Simulation summary

Formula  Functional  Result
Fd-3m LaNi2(100) on P42/nmc ZrO2(001)  r²SCAN+rVV10  minimum interfacial distance 2.04 angstrom; interfacial dipole energy -0.77 eV
Fm-3m Pt(111) on R-3m Ca2PI(0001)  r²SCAN+rVV10  minimum interfacial distance 2.57 angstrom; interfacial dipole energy 0.954 eV
zirconium trialuminide (101) on top of vanadium tetrasulfide (11-1)  r²SCAN+rVV10  minimum interfacial distance 2.20 angstrom; interfacial dipole energy -0.39 eV
hafnium dodecaboride (110) on top of yttrium oxide (110)  r²SCAN+rVV10  minimum interfacial distance 1.48 angstrom; interfacial dipole energy 2.42 eV
zinc selenide (110) on top of tetragonal lead titanate (210), lattice match 3  r²SCAN+rVV10  minimum interfacial distance 1.91 angstrom; interfacial dipole energy 0.984 eV
P4/mmm Ba2Nb5O9(001) on Imma Zn2SnO4(010) [spinel (110)]  r²SCAN+rVV10  minimum interfacial distance 2.54 angstrom; interfacial dipole energy -2.33 eV
nickel carbide (10-14) on top of indium(I) bromide (010)  r²SCAN+rVV10  minimum interfacial distance 2.40 angstrom; interfacial dipole energy 0.52 eV
dimolybdenum nitride (001) on top of titanium cobalt antimonide (100)  r²SCAN+rVV10  minimum interfacial distance 2.61 angstrom; interfacial dipole energy 0.02 eV
titanium trialuminide (001) on top of calcium titanate (010)  r²SCAN+rVV10  minimum interfacial distance 1.91 angstrom; interfacial dipole energy 0.336 eV
titanium aluminide (110) on top of lithium antimonide (100), lattice match 2  r²SCAN+rVV10  minimum interfacial distance 2.65 angstrom; interfacial dipole energy 1.92 eV
aluminum(100) on top of copper tungsten sulfide (001)  r²SCAN+rVV10  minimum interfacial distance 2.55 angstrom; interfacial dipole energy -0.25 eV
titanium nitride (100) on top of calcium hexafluoroplatinate (01-12)  r²SCAN+rVV10  minimum interfacial distance 1.85 angstrom; interfacial dipole energy -3.59 eV
I4/mcm CuAl2(110) on P63mc CdS(0001)A  r²SCAN+rVV10  minimum interfacial distance 2.28 angstrom; interfacial dipole energy -0.350 eV
hexagonal niobium nitride (10-10) on top of magnesium tungstate (11-1)  r²SCAN+rVV10  minimum interfacial distance 2.05 angstrom; interfacial dipole energy -0.350 eV
palladium(111) on top of hexagonal copper(I) iodide (0001)A, lattice match 3  r²SCAN+rVV10  minimum interfacial distance 2.48 angstrom; interfacial dipole energy 0.727 eV
zinc(0001) on top of cadmium telluride (110)  r²SCAN+rVV10  minimum interfacial distance 2.76 angstrom; interfacial dipole energy -0.166 eV
Ba2OTe(001) on top of silica(100) (P4_12_12), lattice match 3  r²SCAN+rVV10  minimum interfacial distance 2.37 angstrom
sodium(110) on top of Ag3AsSe3(11-20)  r²SCAN+rVV10  minimum interfacial distance 2.81 angstrom; interfacial dipole energy -1.10 eV
Ti8C5(01-15) on top of aluminum nitride (10-10)  r²SCAN+rVV10  minimum interfacial distance 1.95 angstrom
copper niobium sulfide (100) on top of Cu2HgGeS4(001)  r²SCAN+rVV10  minimum interfacial distance 2.25 angstrom
indium monotelluride (110) on top of copper germanium selenide (010)  r²SCAN+rVV10  minimum interfacial distance 2.62 angstrom; interfacial dipole energy -0.40 eV
Pbam Ru5Si3(010) on I-42m Cu2HgGeS4(110)  r²SCAN+rVV10  minimum interfacial distance 2.26 angstrom; interfacial dipole energy -0.668 eV
tantalum nitride (11-20) (P-62m) on top of aluminum antimonide (100)  r²SCAN+rVV10  minimum interfacial distance 1.89 angstrom
zirconium monosulfide (001) on top of strontium oxide (100), lattice match 2  r²SCAN+rVV10  minimum interfacial distance 3.13 angstrom; interfacial dipole energy 0.569 eV
titanium nitride (100) on top of bismuth dioxide (11-1)  r²SCAN+rVV10  minimum interfacial distance 1.69 angstrom; interfacial dipole energy -2.51 eV
chromium nitride (100) on top of InGaAs2(001) [zincblende (100)]  r²SCAN+rVV10  minimum interfacial distance 1.98 angstrom
hafnium tritelluride (10-1) on top of copper gallium diselenide (110)  r²SCAN+rVV10  minimum interfacial distance 2.57 angstrom; interfacial dipole energy -0.32 eV
P6322 Ni3N(0001) on R-3m Bi2Se3(0001)  r²SCAN+rVV10  minimum interfacial distance 2.26 angstrom; interfacial dipole energy 0.08 eV
rhodium(111) on top of SrZn2As2(0001)  r²SCAN+rVV10  minimum interfacial distance 2.41 angstrom; interfacial dipole energy 1.10 eV
P3221 SiO2(01-11) on I4/mmm Ca4Sb2O(001)  r²SCAN+rVV10  minimum interfacial distance 2.13 angstrom
silver(111) on top of germanium difluoride (101)  r²SCAN+rVV10  minimum interfacial distance 2.62 angstrom; interfacial dipole energy 0.27 eV
gallium phosphate (10-10) on top of cadmium diarsenide (110)  r²SCAN+rVV10  minimum interfacial distance 1.88 angstrom